First-principles data

## K1 Mg4 Sb3 in R-3m
DFT-PBEsol results
volume: 29.9 Å³/atom

## Ba3 Nb2 S7 in I4/mmm
r²SCAN with the coupling to phonons results
Sommerfeld coefficient γ (r2SCAN, SOC-corrected where applicable): 8.12 mJ/(mol K²)